Calculated properties

Crystal, Symmetry, Case, Functional, Remark, Result
monoclinic Ga₂O₃, -, vacancy-N pair (V_Ga–N_O), r2SCAN, N_O–v_Ga can rearrange into a lower defect; v_Ga can rearrange into a lower defect, pair binding energy (positive if bound) for (N_O–V_Ga)³⁻ formed from N_O⁰ + V_Ga³⁻ -0.17 eV
alpha-quartz SiO₂, -, F-C pair (Fᵢ–C_O), r2SCAN, C_O–F_i can rearrange into a lower defect; F_i can rearrange into a lower defect, pair binding energy (positive if bound) for (C_O–Fᵢ)⁺ formed from C_O²⁺ + Fᵢ⁻ 4.99 eV; pair binding energy (positive if bound) for (C_O–Fᵢ)⁰ formed from C_O⁰ + Fᵢ⁰ 4.18 eV; pair binding energy (positive if bound) for (C_O–Fᵢ)⁻ formed from C_O⁰ + Fᵢ⁻ 0.74 eV
zinc-blende InP, F-43m, P on In's site next to Si on In's site, r2SCAN, -, pair binding energy (positive if bound) for (P_In–Si_In)³⁺ formed from P_In²⁺ + Si_In⁺ -0.67 eV; pair binding energy (positive if bound) for (P_In–Si_In)²⁺ formed from P_In⁺ + Si_In⁺ -0.02 eV; pair binding energy (positive if bound) for (P_In–Si_In)⁺ formed from P_In⁰ + Si_In⁺ 0.52 eV
2H-WSe2, P63/mmc, P on Se's site next to a vacancy of W, HSE06, P_Se–v_W(+1) can rearrange into a lower defect; P_Se–v_W can rearrange into a lower defect, pair binding energy (positive if bound) for (P_Se–V_W)⁺ formed from P_Se⁰ + V_W⁰ + h⁺ 0.86 eV
wurtzite GaN, P63mc, Si on Ga's site next to interstitial N, HSE06, -, pair binding energy (positive if bound) for (Si_Ga–Nᵢ)²⁺ formed from Si_Ga⁺ + Nᵢ⁺ -0.47 eV; pair binding energy (positive if bound) for (Si_Ga–Nᵢ)⁺ formed from Si_Ga⁺ + Nᵢ⁰ 0.49 eV; pair binding energy (positive if bound) for (Si_Ga–Nᵢ)⁰ formed from Si_Ga⁺ + Nᵢ⁻ 1.29 eV
wurtzite AlN, -, Li-B pair (Li_Al–B_Al), PBE0, the host may rearrange around B_Al–Li_Al(+2), pair binding energy (positive if bound) for (B_Al–Li_Al)²⁺ formed from B_Al⁺ + Li_Al⁺ 0.51 eV
ZB GaAs, -, Zn-N pair (Zn_Ga–N_As), HSE06, -, pair binding energy (positive if bound) for Fermi level at the valence band maximum 0.26 eV; pair binding energy (positive if bound) for Fermi level in the middle of the gap 0.26 eV; pair binding energy (positive if bound) for Fermi level at the conduction band minimum 0.26 eV; pair binding energy (positive if bound) for neutral defects 0.26 eV
wurtzite ZnO, P63mc, N on O's site next to interstitial Zn, HSE06, -, pair binding energy (positive if bound) for Fermi level in the middle of the gap 1.48 eV; pair binding energy (positive if bound) for Fermi level at the conduction band minimum 1.61 eV; pair binding energy (positive if bound) for neutral defects 2.75 eV